Simulation summary

AgO6TaTe (No. 13) by r2SCAN meta-GGA -> cell volume V 247.0 Å³, number of atoms in the cell 18, volume per atom 13.72 Å³
AlInLi2Se4 (No. 82) by WC -> cell volume V (16 atoms) 394.9 Å³, volume per atom 24.68 Å³
zinc-blende GaSb (F-43m) by DFT (PBE) -> cell volume V 239.0 Å³, number of formula units Z 4, volume per atom 29.88 Å³
NpRh2Ge2 (I4/mmm) by MACE-MPA-0 (machine-learned potential) -> cell volume V (Z = 2) 178.5 Å³
Pb5SSe4 (Immm) by r2SCAN meta-GGA -> cell volume V 578.1 Å³, number of formula units Z 2
Al4Mg2Sr3 (No. 12) by PET-OMat-S (machine-learned potential) -> cell volume V (18 atoms) 515.3 Å³, volume per atom 28.63 Å³
zinc selenide (ZnSe) by DFT (PBEsol) -> cell volume V (8 atoms) 178.5 Å³
α-RbAlF4 (P4/mbm) by DFT (PBE) -> cell volume V (12 atoms) 175.6 Å³, volume per atom 14.63 Å³
MgMnTe2 (P-3m1) by PET-OMat-S (machine-learned potential) (remark: not the ground state) -> cell volume V (Z = 1) 103.2 Å³
Mn2ZnS3 (Immm) by DFT (PBEsol) (remark: not the ground state) -> cell volume V 185.9 Å³, number of atoms in the cell 12
S4SiZn2 (No. 121) by r2SCAN meta-GGA -> cell volume V (14 atoms) 289.5 Å³
GeMg2Ru (No. 194) by r2SCAN+rVV10 -> cell volume V (Z = 2) 138.3 Å³
Ga3PSb2 (No. 156) by r2SCAN meta-GGA -> cell volume V 310.8 Å³, number of atoms in the cell 12
BrCs2I3Pd (No. 38) by r2SCAN+rVV10 -> cell volume V 650.6 Å³, number of formula units Z 2
GeMn3Nb2 (No. 194) by r2SCAN meta-GGA -> cell volume V (Z = 2) 167.9 Å³, volume per atom 13.99 Å³
Nb4VZn (No. 38) by HSE06 hybrid DFT -> cell volume V (12 atoms) 197.8 Å³, volume per atom 16.49 Å³